PET-OMAD-S (machine-learned potential) run on h-MgO (P63/mmc) finished: unit cell volume (4 atoms) = 44.52 Å³
r²SCAN+D3(BJ) run on MoW2Se3Te3 (Cm) finished: unit cell volume (18 atoms) = 411.3 Å³, volume per atom = 22.85 Å³
DFT-r2SCAN run on monoclinic NaP3H2 (Cc) finished: unit-cell volume (Z = 4) = 480.2 Å³, volume per atom = 20.01 Å³
DFT-r2SCAN run on Ti2CrCu (P4/mmm) finished: cell volume = 57.96 Å³, number of atoms in the cell = 4, volume per atom = 14.49 Å³
DFT-PBEsol run on monoclinic ordered Zr0.5Ti0.5O2 (P21) finished: unit cell volume = 122.6 Å³, number of atoms in the cell = 12
DFT-PBEsol run on CdHg4Se4Te (I-4m2) finished: cell volume = 598.2 Å³, number of formula units Z = 2, volume per atom = 29.91 Å³
DFT-PBEsol run on trigonal cesium iridium sulfide (CsIrS2) (P-3m1) finished: conventional cell volume = 88.31 Å³, number of atoms in the cell = 4
PBE+D3(BJ) run on trigonal TiPtS2Se2 (P3m1) finished: unit cell volume = 240.8 Å³, number of formula units Z = 2